Formula  Symmetry  Functional  Linear dichroism of the O K edge [Mb]  Depth of the O K edge's first peak under the conduction band by the Bethe-Salpeter equation [eV]
NOF  Pnma  BSE on r2SCAN  13.94  6.4